Simulation summary

PBEsol predicts that CoAg3C6P6 (P-31m) has a frequency of the lowest Γ-point optical mode (negative values denote imaginary frequencies) of -56.85 cm^-1, an ε_∞ (isotropic average) of 8.596 and a long-wavelength index of refraction (isotropic average) of 2.932.
HSE06 predicts that a (010)-oriented surface of CdMgS2 (Pmmn) (10.6 Å film) has a surface electron affinity χ of 3.48 eV.
r2SCAN gives Sn3O13P3 (P21/m) a DOS at E_F of 0.081 per eV per atom.
BEEF-vdW predicts that PtBiS (P213) has an E_form of -0.30 eV per atom.